Calculated properties

## CeSe3Tl3 [P21/m, no. 11]
r²SCAN+rVV10 results
unit cell volume: 464.7 Å³
number of atoms in the cell: 14

## EuH8Tc [P4/nnc, no. 126]
DFT (r2SCAN) results
unit cell volume: 172.8 Å³
number of atoms in the cell: 20

## rocksalt yttrium monotelluride [Fm-3m, no. 225]
r²SCAN+rVV10 results
unit cell volume: 231.3 Å³
number of atoms in the cell: 8

## ZrNi4Cd [F-43m]
BEEF-vdW results
unit cell volume (24 atoms): 334.8 Å³
volume per atom: 13.95 Å³

## CuH2RbS2 [C2, no. 5]
DFT (r2SCAN) results
unit cell volume: 276.4 Å³
number of atoms in the cell: 12
volume per atom: 23.03 Å³

## AlTi5Zn2 [I4/mmm, no. 139]
DFT (r2SCAN) results
unit cell volume: 254.2 Å³
number of atoms in the cell: 16

## Cd2MgO3 [Imm2, no. 44]
DFT-PBE results
unit cell volume (12 atoms): 183.0 Å³

## manganosite (manganous oxide)
SevenNet-0 (machine-learned potential) results
remark: not the ground state
unit cell volume (8 atoms): 91.47 Å³

## Ge3Ti5 [P63/mcm, no. 193]
B3LYP results
unit cell volume (Z = 2): 260.8 Å³

## Au2LuMgZn2 [P-3m1, no. 164]
revTPSS results
unit cell volume (6 atoms): 102.4 Å³
volume per atom: 17.06 Å³

## CuInSSe [Cc, no. 9]
DFT-PBEsol results
unit cell volume: 357.5 Å³
number of formula units Z: 4
volume per atom: 22.34 Å³

## Li2Cd2O3 [R-3m]
DFT (r2SCAN) results
unit cell volume (hexagonal axes): 229.9 Å³
number of formula units Z: 3